Computed values

α-boron suboxide by HSE06@PBE → theoretical band gap 2.8 eV
rock-salt zirconium monoboride by revPBE → theoretical band gap 0.0 eV; vs experimental value: band gap = 0 eV (cubic, a metal, no gap)